PBE+D3(BJ) run on WMoS2Se2 (space group P-6m2) finished: unit cell volume (6 atoms) = 111.2 Å³, volume per atom = 18.53 Å³
BEEF-vdW run on CoCu7 (space group Fmmm) finished: unit-cell volume = 388.8 Å³, number of formula units Z = 4
HSE06 hybrid DFT run on Ca₃Ni₇Si₂ (space group R3̄m) finished: cell volume V (hexagonal axes, 36 atoms) = 532.4 Å³, volume per atom = 14.79 Å³
MEAM (force field) run on MnFe₇ (space group P2/m) finished: conventional cell volume = 94.35 Å³, number of formula units Z = 1, volume per atom = 11.79 Å³
SevenNet-l3i5 (machine-learned potential) run on hcp Fe (space group P63/mmc) finished: unit-cell volume (2 atoms) = 20.55 Å³
EAM (force field) run on NiCuAl2 (space group Imm2) (remark: doubtful: it relaxed to a cell whose proportions differ from the given one's by over 8%) finished: unit-cell volume (8 atoms) = 112.5 Å³
r2SCAN+rVV10 run on Ag₃Te₂Cl (space group P1̄) finished: cell volume V = 304.1 Å³, number of formula units Z = 2
DFT (PBE) run on Zr₄VSb₃ (space group Cmcm) finished: volume of the conventional unit cell (Z = 4) = 701.1 Å³
DFT (PBE) run on NaCaP (space group P6̄2m) finished: volume of the conventional unit cell = 206.3 Å³, number of atoms in the cell = 9
r2SCAN meta-GGA run on CsKMg2F6 (space group P4/mmm) finished: unit cell volume = 136.1 Å³, number of atoms in the cell = 10, volume per atom = 13.61 Å³
HSE06 hybrid DFT run on Mo3AlGa2Sb3 (space group Fmm2) finished: volume of the unit cell = 608.8 Å³, number of formula units Z = 4
r2SCAN meta-GGA run on CaB₆ (calcium hexaboride) (space group Pm3̄m) finished: unit-cell volume = 70.84 Å³, number of atoms in the cell = 7
r2SCAN+SOC run on NbZnIn₂ (space group P4/mmm) finished: conventional cell volume = 75.01 Å³, number of formula units Z = 1, volume per atom = 18.75 Å³
HSEsol run on BaMg5Sb4 (space group I-4m2) finished: cell volume = 589.4 Å³, number of formula units Z = 2, volume per atom = 29.47 Å³
HSE06 hybrid DFT run on ZrMnIn₃ (space group P2/m) (remark: not the ground state) finished: cell volume = 215.9 Å³, number of atoms in the cell = 10
DFT (PBEsol) run on Sr₃GaN₃ (space group P6₃/m) finished: unit-cell volume (Z = 2) = 262.9 Å³
HISS run on NaIn2BiI6 (space group R3) finished: volume of the unit cell (hexagonal axes, Z = 3) = 1326 Å³, volume per atom = 44.19 Å³
r2SCAN meta-GGA run on Sc₃AlIn₂N₆ (space group C2/m) finished: conventional cell volume = 272.5 Å³, number of atoms in the cell = 24
r2SCAN meta-GGA run on ScCuTe2 (space group R3m) finished: volume of the conventional unit cell (hexagonal axes) = 316.7 Å³, number of formula units Z = 3, volume per atom = 26.39 Å³
DFT (PBEsol) run on CsKAgSb (space group Ama2) finished: unit cell volume (Z = 4) = 592.9 Å³, volume per atom = 37.06 Å³
DFT-LDA run on FeP (iron monophosphide) (space group P6₃/mmc) finished: conventional cell volume (Z = 2) = 45.25 Å³, volume per atom = 11.31 Å³
r2SCAN meta-GGA run on RuPS (space group P21/c) finished: unit-cell volume (12 atoms) = 180.1 Å³
r2SCAN+rVV10 run on ordered Mg₀.₅Zn₀.₅Se₀.₇₅Te₀.₂₅ (space group R3m) finished: volume of the unit cell (hexagonal axes, 24 atoms) = 615.9 Å³, volume per atom = 25.66 Å³
r2SCAN meta-GGA run on YPd₂Au₈ (space group C2/m) finished: cell volume = 391.3 Å³, number of atoms in the cell = 22
HISS run on InAl₃As₄ (space group P3m1) finished: volume of the conventional unit cell = 191.2 Å³, number of formula units Z = 1, volume per atom = 23.90 Å³
MACE-MPA-0 (machine-learned potential) run on TiGeO₄ (space group Pnc2) finished: volume of the conventional unit cell (Z = 2) = 120.5 Å³
PBE+D3(BJ) run on InSbTe3 (space group R3m) finished: unit cell volume (hexagonal axes) = 461.5 Å³, number of formula units Z = 3, volume per atom = 30.77 Å³
r2SCAN meta-GGA run on SrTi(BO₃)₂ (space group R3̄) finished: volume of the conventional unit cell (hexagonal axes) = 338.1 Å³, number of atoms in the cell = 30
r2SCAN+rVV10 run on NH4N5 (space group Pcca) finished: cell volume V (Z = 4) = 360.0 Å³
r2SCAN meta-GGA run on BaThS₃ (space group Pnma) finished: volume of the unit cell = 599.8 Å³, number of formula units Z = 4
PET-MAD-S 1.6 (machine-learned potential) run on cubic Laves phase lanthanum dialuminide finished: volume of the conventional unit cell = 542.7 Å³, number of formula units Z = 8
r2SCAN meta-GGA run on Cs₃SnSb₃ (space group Cm) finished: volume of the unit cell = 636.4 Å³, number of formula units Z = 2, volume per atom = 45.45 Å³